Calculated properties

ScAuSi in No. 187; r2SCAN; energy of formation: -0.81 eV/atom
Ti₅TaSb₂ in No. 115; r2SCAN; energy of formation: -0.39 eV/atom
Mg8Ag2In in C2/m; r2SCAN; energy of formation: -0.05 eV/atom
Cs₂SnBrCl₃I₂ in No. 8; PBEsol; energy of formation: -1.39 eV/atom
PtTiF₇ in No. 1; r2SCAN+rVV10; energy of formation: -2.60 eV/atom
BaSr3H4As4 in Imm2; MS-PBEl; energy of formation: -0.68 eV/atom
Ca₂Pd₅Ga₄ in No. 69; r2SCAN; energy of formation: -0.75 eV/atom
CrNiAs₂ in No. 58; r2SCAN; energy of formation: -0.29 eV/atom